{"formula": "C₄H₈N₁₀O₂", "sg": "P1̄", "xc": "r2SCAN+rVV10", "bulk modulus [GPa]": 29}
{"formula": "Hf₅Sn₃O", "sg": "P6₃/mcm", "xc": "r2SCAN", "bulk modulus [GPa]": 141}
{"formula": "LiEuPS₄", "sg": "I4₁/acd", "xc": "r2SCAN", "bulk modulus [GPa]": 29}
{"formula": "Mg₃Nb₂O₈", "sg": "Cmce", "xc": "r2SCAN", "bulk modulus [GPa]": 110}